According to r2SCAN with HSE06 band edges, N on O's site in Cu3POSe3 in Cm (in the growth that favours it most) has a formation energy ΔEf with the Fermi level at the center of the bandgap of 0.81 eV. At the vdW-DF-C09 level, monoclinic NbRbCl6 in C2/m shows a V/N of 27.3 Å³ per atom. According to hybrid DFT (HSE06), the (100) surface of CuBiS2 in Fdd2 (7.6 Å film) has a conduction band minimum below the vacuum level of 3.03 eV. At the r2SCAN+rVV10 level, monoclinic GaGeTe (gallium germanium telluride) in C2/m (ε = +2.25% along [100], all other strain components zero) shows a minimum optical phonon frequency ω_min at the Γ point (imaginary modes negative) of 40.60 1/cm. According to r2SCAN+rVV10, NaLiPaTe3 in Cmcm has a mean Bader basin volume V_Bader of Na of 11.2 Å3, a mean Bader basin volume V_Bader of Li of 3.7 Å3, a mean Bader basin volume V_Bader of Pa of 23.5 Å3 and a mean Bader basin volume V_Bader of Te of 48.8 Å3. At the PET-MAD-S 1.6 (machine-learned potential) level, RbCdYCl6 in P312 shows a bulk elastic modulus of 15 GPa. At the DFT (r2SCAN) level, orthorhombic AlPt3Mn2 in Cmmm shows a largest magnetic moment from the spin density integrated over an atomic sphere of 4.09 μ_B. According to DFT (r2SCAN), tetragonal CuIr4Y5 in P4/mmm has a N_4d(EF) of Y in states/(eV·Y atom) of 0.30, a N_5d(EF) of Ir in states/(eV·Ir atom) of 0.22 and a N_3d(EF) of Cu in states/(eV·Cu atom) of 0.10. According to HSE06 + SOC, anti-Ruddlesden-Popper Ca4Sb2O has an intrinsic S at 900 K of -150 μV K⁻¹. At the r2SCAN+rVV10 level, Ba3Si2P4 in C2/c shows an rms displacement of P along the a axis at 298 K of 0.104 Å, a root-mean-square displacement of phosphorus atoms along b at 298 K of 0.094 Å and a root mean square atomic displacement (P, ∥ c, 298 K) of 0.097 Å. At the DFT (r2SCAN) level, orthorhombic AlGd in Pbcm shows a plasma frequency ωp of 2.06 eV, an RMS Fermi velocity of 2.58 ×10⁵ m/s, a ρ0 × λ of 33.0 ×10⁻¹⁶ Ω m², a minimum plasma frequency of 1.50 eV, a maximum plasma energy ħω_p of 2.80 eV and a ρλ product along the best axis of 19.2 ×10⁻¹⁶ Ω m². According to hybrid DFT (HSE06), cubic InAgNi in F-43m (remark: without LO-TO splitting) has a highest-frequency Γ mode without LO–TO splitting of 193 1/cm. According to r2SCAN+U, Ti5V(PO4)6 in P1 has a nearest-neighbour bond length d(P–O) of 1.50 Å, a nearest-neighbour bond length d(Ti–O) of 1.93 Å and a nearest-neighbour bond length d(V–O) of 1.93 Å. At the DFT (r2SCAN) level, 15R-silicon carbide in R3m shows a me* (∥ ab) of 0.33 m_e and an effective mass of electrons along the crystallographic c axis of 0.47 m_e. As measured, SiC (R3m) has an electron mass of 0.25 m_e (15R, in the basal plane, 298 K) and an electron mass of 0.53 m_e (15R, along c, Faraday rotation). At the DFT (r2SCAN) level, Y3CSb in Cmcm shows a C44 of 61.1 GPa, a C55 of 60.9 GPa and a C66 of 59.8 GPa. At the DFT (r2SCAN) level, orthorhombic ZnRh6Y5 in Immm shows a reflectivity for light of wavelength 450 nm of 35 %, a reflectivity for light of wavelength 550 nm of 46 %, a reflectivity for light of wavelength 633 nm of 54 % and a reflectivity for light of wavelength 650 nm of 55 %.